First-principles data

| Compound | Space group | Functional | Result |
|---|---|---|---|
| YC | P6̄m2 | optB88-vdW | cell volume V (2 atoms) 33.26 Å³ |
| Ti₅Ta₄Ir | P4/mmm | GGA-PBEsol | cell volume V 163.4 Å³; number of formula units Z 1; volume per atom 16.34 Å³ |
| Ni₂Ru₂Co₄Si₃Ge | Pm | GGA-PBEsol | cell volume V 135.3 Å³; number of formula units Z 1 |
| Li8CeSe6 | R-3 | r²SCAN | cell volume V (hexagonal axes) 903.6 Å³; number of atoms in the cell 45 |
| LaOF | P4/nmm | HSE | cell volume V 84.92 Å³; number of formula units Z 2 |
| V7Zn | R-3m | r²SCAN | cell volume V (hexagonal axes, 48 atoms) 642.2 Å³; volume per atom 13.38 Å³ |
| CdGaAsSe | R3m | GGA-PBEsol | cell volume V (hexagonal axes, 12 atoms) 301.9 Å³ |
| FeCo₄O₅ | P1̄ | PBE+U | cell volume V 99.60 Å³; number of atoms in the cell 10; volume per atom 9.960 Å³ |